Simulation summary

## IrPtAgO₆ in P-31c
DFT (r2SCAN) results
average Ag vibrational frequency ωav: 120 cm^-1
average Pt vibrational frequency ωav: 188 cm^-1
average Ir vibrational frequency ωav: 192 cm^-1
average O vibrational frequency ωav: 455 cm^-1

## Al₉Ni₂Ba in P6/mmm
DFT (r2SCAN) results
average Ba vibrational frequency ωav: 78 cm^-1
average Ni vibrational frequency ωav: 210 cm^-1
average Al vibrational frequency ωav: 245 cm^-1